DFT results

tetragonal MgAs2 (I4_122, No. 98)
functional: r²SCAN
modulus of rigidity: 20 GPa
elastic modulus: 53 GPa

tetragonal KCuO2 (P4/mbm, No. 127)
functional: r²SCAN+U
modulus of rigidity: 29 GPa
elastic modulus: 74 GPa

tetragonal TcCuAl2 (P4/mmm, No. 123)
functional: r²SCAN
modulus of rigidity: 107 GPa
elastic modulus: 267 GPa

tetragonal Ti2MnPd (P4/mmm, No. 123)
functional: r²SCAN
modulus of rigidity: 59.8 GPa
elastic modulus: 162 GPa
Poisson's ratio (μ): 0.35
crystallographic density Dx: 7.50 g/cc
bulk modulus −V(∂P/∂V): 183 GPa
elastic anisotropy (universal index): 0.31

trigonal Cs2SeO3 (P-3m1, No. 164)
functional: r²SCAN
modulus of rigidity: 7.4 GPa
elastic modulus: 20.0 GPa
Poisson's ratio (μ): 0.35
crystallographic density Dx: 4.33 g/cc
bulk modulus −V(∂P/∂V): 22.1 GPa
elastic anisotropy (universal index): 0.68

rhombohedral BaRhCuZn (R3m, No. 160)
functional: r²SCAN
modulus of rigidity: 23.0 GPa
elastic modulus: 61.3 GPa
Poisson's ratio (μ): 0.33
crystallographic density Dx: 6.79 g/cc
bulk modulus −V(∂P/∂V): 59.1 GPa
elastic anisotropy (universal index): 2.5

Zr4TiIn5 (P4/mmm)
functional: r²SCAN
modulus of rigidity: 54.3 GPa
elastic modulus: 138 GPa
Poisson's ratio (μ): 0.27
crystallographic density Dx: 7.64 g/cc
bulk modulus −V(∂P/∂V): 98.8 GPa
elastic anisotropy (universal index): 0.80

Sm2GeO2(BO3)2 (C2/c)
functional: r²SCAN
modulus of rigidity: 50 GPa
elastic modulus: 127 GPa

tetragonal LiAgCdSnSe4 (I-4, No. 82)
functional: r²SCAN
modulus of rigidity: 13 GPa
elastic modulus: 35 GPa

orthorhombic Sc2ZnS (Cmcm, No. 63)
functional: r²SCAN
modulus of rigidity: 51.1 GPa
elastic modulus: 129 GPa
Poisson's ratio (μ): 0.27
crystallographic density Dx: 4.21 g/cc
bulk modulus −V(∂P/∂V): 91.4 GPa
elastic anisotropy (universal index): 1.5

Cu3Au-type ZrIr3
functional: r²SCAN+rVV10
modulus of rigidity: 170 GPa
elastic modulus: 428 GPa

VAu2 (Immm)
functional: r²SCAN
modulus of rigidity: 43.0 GPa
elastic modulus: 117 GPa
Poisson's ratio (μ): 0.36
crystallographic density Dx: 14.8 g/cc
bulk modulus −V(∂P/∂V): 139 GPa
elastic anisotropy (universal index): 8.1

tetragonal Nb2Ru5GaB2 (P4/mbm, No. 127)
functional: r²SCAN
modulus of rigidity: 146 GPa
elastic modulus: 373 GPa
Poisson's ratio (μ): 0.28
crystallographic density Dx: 10.2 g/cc
bulk modulus −V(∂P/∂V): 278 GPa
elastic anisotropy (universal index): 0.02

orthorhombic Sc2Mo3Si4 (Pnma, No. 62)
functional: r²SCAN
modulus of rigidity: 110 GPa
elastic modulus: 274 GPa

orthorhombic Ba4BiS2 (Cmcm, No. 63)
functional: DFT-LDA
modulus of rigidity: 16 GPa
elastic modulus: 41 GPa

orthorhombic CaNbO3
functional: GGA-PBEsol
modulus of rigidity: 79 GPa
elastic modulus: 205 GPa